DFT results

BaPdSiGe₂ in I4mm, #107 by PET-OMAD-S (machine-learned potential) => unit cell volume (Z = 2) 205.1 Å³
CaAl₂O₄ in P2₁/m, #11 by DFT-PBEsol => unit cell volume (Z = 2) 144.5 Å³